First-principles data

wurtzite SiGe; PBEsol; unit cell volume 85.83 Å³; number of formula units Z 2; volume per atom 21.46 Å³
ZrMo2CrN4 (P3m1); PBEsol; unit cell volume 79.20 Å³; number of atoms in the cell 8; volume per atom 9.900 Å³
VCo3Si4 (R3); r2SCAN; unit cell volume (hexagonal axes) 271.0 Å³; number of formula units Z 3
KIrS2 (P-3m1); PBEsol; unit cell volume 79.50 Å³; number of formula units Z 1; volume per atom 19.87 Å³
V10CuAu (C2/m); r2SCAN; unit cell volume (Z = 2) 321.8 Å³; volume per atom 13.41 Å³
MnCuSb6Te2 (P-3m1); PBE; unit cell volume 623.4 Å³; number of atoms in the cell 20
CaP2O6N2H6 (P21/c); r2SCAN+rVV10; unit cell volume (Z = 4) 644.0 Å³
TiWS3Se (P3m1); rVV10; unit cell volume 237.4 Å³; number of atoms in the cell 12
L21 Ni2TiSn; BEEF-vdW; unit cell volume (Z = 4) 232.3 Å³
MoRh2Al8 (Immm); r2SCAN; unit cell volume (22 atoms) 330.9 Å³
CaLa3Mn4O12 (Pm); r2SCAN; unit cell volume 231.6 Å³; number of atoms in the cell 20
TlNiS (P21/c); r2SCAN+rVV10; unit cell volume 246.6 Å³; number of formula units Z 4; volume per atom 20.55 Å³
SrCaZr2Nb4O16 (C2); MACE-MPA-0 (machine-learned potential); unit cell volume 604.1 Å³; number of formula units Z 2; volume per atom 12.58 Å³
MgAl2S4 (R-3m); r2SCAN+D3(BJ); unit cell volume (hexagonal axes, 21 atoms) 426.5 Å³; volume per atom 20.31 Å³
BaMg2Bi2 (P-3m1); r2SCAN+rVV10; unit cell volume (Z = 1) 169.0 Å³; volume per atom 33.80 Å³
Cs2VPbBr6 (Fm-3m); PBEsol; unit cell volume 1354 Å³; number of atoms in the cell 40